Computed values

[DFT-r2SCAN] LiCu2VSe4 (space group P-42m, #111): bulk modulus K = 30 GPa